Calculated properties

DFT (r2SCAN) gives Sr2NiH4 (P-3m1) a volume of the unit cell of 199.2 Å³ and a number of formula units Z of 2. DFT (r2SCAN) gives Th2PaGe2 (P4/mbm) a unit cell volume of 254.3 Å³, a number of formula units Z of 2 and a volume per atom of 25.43 Å³. DFT (r2SCAN) gives Mg2SiS4 (Pc) a unit-cell volume (14 atoms) of 313.5 Å³. DFT (r2SCAN) predicts that rock-salt SnSe (Fm-3m) has a unit cell volume of 218.5 Å³ and a number of atoms in the cell of 8. DFT (r2SCAN) gives Sr5GeSi2 (I4/mcm) a unit cell volume (Z = 4) of 1040 Å³. DFT (PBE) gives GdZnPb (P6_3/mmc) a unit-cell volume of 148.5 Å³, a number of atoms in the cell of 6 and a volume per atom of 24.76 Å³. MACE-MPA-0 (machine-learned potential) predicts that filled skutterudite LaFe4Sb12 has a unit cell volume (34 atoms) of 763.3 Å³ and a volume per atom of 22.45 Å³. rVV10 gives Pd2Tl3 (P-3m1) a volume of the conventional unit cell (5 atoms) of 118.7 Å³ and a volume per atom of 23.74 Å³. MACE-MPA-0 (machine-learned potential) gives GaLuO3 (Imm2) a unit cell volume (Z = 4) of 227.7 Å³ and a volume per atom of 11.39 Å³. DFT (PBEsol) gives rock-salt MgO a unit cell volume of 74.60 Å³ and a number of atoms in the cell of 8. DFT (r2SCAN) gives Sr2MnOS3 (P1) a unit-cell volume (77 atoms) of 1762 Å³ and a volume per atom of 22.88 Å³. SevenNet-l3i5 (machine-learned potential) predicts that InAlSb2 (Pmn21) has a cell volume V of 264.8 Å³ and a number of atoms in the cell of 8. vdW-DF-C09 gives NaGaSbH (P6_3mc) a unit cell volume of 174.6 Å³ and a number of formula units Z of 2. DFT (r2SCAN) predicts that Ba4Tb8Rh12Ir11 (P2/m) has a unit-cell volume of 670.2 Å³ and a number of atoms in the cell of 35. DFT (PBEsol) gives Pb2CdSnSe2S2 (Pm) a volume of the conventional unit cell of 597.5 Å³ and a number of formula units Z of 3. LAK predicts that LiNbPt2 (P4/mmm) has a cell volume (4 atoms) of 60.38 Å³. r2SCAN+rVV10 predicts that Ge2P2S6 (Pc) has a unit-cell volume (20 atoms) of 456.0 Å³. DFT (r2SCAN) gives BaMg6Al2 (P4/mmm) a cell volume (9 atoms) of 225.2 Å³. DFT (r2SCAN) predicts that Ca2Pt2In (C2/c) has a conventional cell volume of 452.4 Å³ and a number of formula units Z of 4. PET-MAD-S 1.6 (machine-learned potential) gives Mg4Hf4Cu3AgCd4 (P-43m) a unit cell volume (Z = 1) of 292.2 Å³ and a volume per atom of 18.26 Å³. DFT (PBEsol) gives Y4Pt2N (Fd-3m) a unit-cell volume (Z = 16) of 2231 Å³. PBE+D3(BJ) predicts that ordered CdTe0.75Se0.25 (P-43m) has a volume of the conventional unit cell (8 atoms) of 268.3 Å³ and a volume per atom of 33.54 Å³. DFT (PBEsol) predicts that MgCdHg2Te4 (Pm) has a cell volume V of 273.2 Å³ and a number of atoms in the cell of 8. AM05 predicts that antifluorite Li2Se has a unit cell volume (12 atoms) of 213.7 Å³. DFT-LDA gives Cs2NaLaBr2Cl4 (I4/mmm) a cell volume V (20 atoms) of 645.4 Å³ and a volume per atom of 32.27 Å³. DFT (PBEsol) gives La2C2As4ClF (Pm) a volume of the conventional unit cell (Z = 1) of 232.8 Å³ and a volume per atom of 23.28 Å³. r2SCAN+rVV10 gives Zn5SSe3Te (Imm2) a cell volume of 457.3 Å³ and a number of formula units Z of 2. DFT (r2SCAN) predicts that CsCuThS3 (Cmcm) has a cell volume V of 673.2 Å³, a number of atoms in the cell of 24 and a volume per atom of 28.05 Å³. PET-OMat-S+D3(BJ) (machine-learned potential) gives fluorite-type SrCl2 (Fm-3m) a cell volume V of 337.4 Å³ and a number of formula units Z of 4. CHGNet 0.3.0 (machine-learned potential) predicts that Ca6Mg2CN (P4/mmm) has a unit cell volume (10 atoms) of 258.5 Å³ and a volume per atom of 25.85 Å³. hybrid DFT (HSE06) predicts that InSbO4 (Cmmm) has a unit cell volume of 147.0 Å³ and a number of atoms in the cell of 12. DFT (PBEsol) gives Rb2OsO2F4 (C2/m) (remark: doubtful: two programs disagree under PBEsol) a unit-cell volume of 286.1 Å³ and a number of formula units Z of 2.